{"formula": "BaVMo2O8", "sg": "P-3m1", "xc": "r2SCAN+U", "ΔHf [eV atom⁻¹]": -2.4}